We ran r2SCAN+rVV10 on TeCr3O8 (Pm) (remark: another spin order may be lower) and found that its magnetic moment is 6.0 μB/formula unit.
When PrSc24In7S48 (R3) is calculated with r2SCANh (remark: 4f moments left out), the magnetic moment is 0.00 μB/formula unit.
We ran r2SCAN+rVV10 on Hf2TaMn3 (P63/mmc) and found that its magnetic moment is 0.00 μB/formula unit.
When NaNbO3 (R3c) is calculated with r2SCAN+rVV10, the magnetic moment is 0.00 μB/formula unit.
We ran GGA-PBEsol on NaCrSe2 (R-3m) and found that its magnetic moment is 3.0 μB/formula unit.
When orthorhombic iridium monosilicide is calculated with RPBE, the magnetic moment is 0.00 μB/formula unit.
We ran BEEF-vdW on half-Heusler MnRhSb and found that its magnetic moment is 3.51 μB/formula unit.
When PdNi2Ga (P4/mmm) is calculated with HSE (remark: doubtful: it relaxed to a cell whose proportions differ from the given one's by over 8%), the magnetic moment is 1.30 μB/formula unit.